Calculated properties

Calculations on cubic titanium disulfide in Fd-3m, no. 227 with PET-OMAD-S (machine-learned potential) yield a unit cell volume of 885.8 Å³ and a number of atoms in the cell of 48.
Calculations on YTh in P4/mmm, no. 123 with PET-MAD-S 1.6 (machine-learned potential) yield a unit cell volume (Z = 1) of 64.17 Å³.
With r2SCAN+rVV10, we obtain for NbI2Cl5 in I4mm a unit cell volume of 540.3 Å³ and a number of formula units Z of 2.
With PBE+U, we obtain for Ca4Fe6WO16 in Fmm2, no. 42 a cell volume V of 1898 Å³ and a number of atoms in the cell of 108.
With HSE06+D3(BJ), we obtain for ZrOHI in R-3m, no. 166 a unit cell volume (hexagonal axes, Z = 6) of 360.2 Å³.
Calculations on La2Be2GeO7 in P-42_1m, no. 113 with r²SCAN yield a unit cell volume of 292.8 Å³ and a number of formula units Z of 2.
Calculations on Rb2ZnGeSe4 in I-42m, no. 121 with LDA yield a unit cell volume of 418.3 Å³ and a number of formula units Z of 2.
With r²SCAN, we obtain for YBaCuFeO5 in P4mm, no. 99 (remark: not the ground state) a volume of the unit cell (9 atoms) of 115.8 Å³.